We ran r2SCAN+rVV10 on the CF/Bi2Te2S vdW heterojunction and found that its binding energy Eb is 12.4 meV Å⁻², its separation between the two sheets is 3.22 Å and its interfacial dipole shift is -0.0236 eV.
When the SnS/PtTeS vdW heterojunction is calculated with r2SCAN+rVV10 (remark: unreliable, as it has next to no gap), the binding energy Eb is 22.56 meV Å⁻², the separation between the two sheets is 3.015 Å and the interfacial dipole shift is -0.788 eV.
We ran r2SCAN+rVV10 on the BiBrTe/MoSi2N4 vdW heterojunction and found that its binding energy Eb is 14.64 meV Å⁻², its separation between the two sheets is 3.555 Å and its interfacial dipole shift is 0.115 eV.
We ran r2SCAN+rVV10 on the Bi2Se3/WS2 vdW heterojunction and found that its binding energy Eb is 15.36 meV Å⁻² and its separation between the two sheets is 3.363 Å.
When WSe2 on WS2 is calculated with r2SCAN+rVV10, the binding energy Eb is 17.7 meV Å⁻², the separation between the two sheets is 3.49 Å and the interfacial dipole shift is -0.0292 eV.
We ran r2SCAN+rVV10 on the HfSSe/HfSeS vdW heterojunction and found that its binding energy Eb is 13.7 meV Å⁻², its separation between the two sheets is 3.36 Å and its interfacial dipole shift is 0.00516 eV.
We ran r2SCAN+rVV10 on SnO on ZrNI and found that its binding energy Eb is 11.5 meV Å⁻², its separation between the two sheets is 3.98 Å and its interfacial dipole shift is 0.0659 eV.
We ran r2SCAN+rVV10 on the PtSe2/ZrSe3 vdW heterojunction and found that its binding energy Eb is 16.14 meV Å⁻², its separation between the two sheets is 3.46 Å and its interfacial dipole shift is 0.085 eV.